Computed values

1. Cs2Ac2PaSe6 [C2/m]: r²SCAN+rVV10 magnetic moment 1.00 μB/formula unit
2. KPrSiSe4 [P2_1]: DFT (r2SCAN) (remark: 4f moments left out) magnetic moment 0.00 μB/formula unit
3. CaYCu4Si4 [P4/mmm]: DFT (r2SCAN) magnetic moment 0.00 μB/formula unit
4. L21 FeCo2Sn: hybrid DFT (HSE06) magnetic moment 6.00 μB/formula unit
5. Heusler Ru2MnGa [Fm-3m]: DFT-LDA (remark: not the ground state) magnetic moment 2.16 μB/formula unit
6. CaAl2SiO6 [P-1]: DFT (r2SCAN) magnetic moment 0.00 μB/formula unit
7. LaMn2Al2C [P4/mmm]: hybrid DFT (HSE06) (remark: other calculations of this phase find no net moment) magnetic moment 5.94 μB/formula unit
8. Zr4Ni4GaGe2As [I-42m]: DFT (r2SCAN) magnetic moment 0.00 μB/formula unit
9. Mo3Co2Ni [P-6m2]: vdW-DF-cx (remark: doubtful: the run may have ended in a false, metastable or unconverged electronic or spin state) magnetic moment 0.00 μB/formula unit
10. MnCo2Al5 [I4/mmm]: DFT (r2SCAN) (remark: another spin order may be lower) magnetic moment 1.63 μB/formula unit
11. Li2InNiF8 [Cmmm]: r²SCAN+rVV10 (remark: another spin order may be lower) magnetic moment 1.00 μB/formula unit
12. Sn4W4O17 [P1]: r²SCAN+U magnetic moment 0.00 μB/formula unit